{"formula": "NV⁻ centre with a double Sn cap and side-site C in 3C-SiC strained by (+2, +2, −2)%", "xc": "PBE spin-spin tensor", "axial ZFS parameter [MHz]": 1144, "ZFS parameter E [MHz]": 586}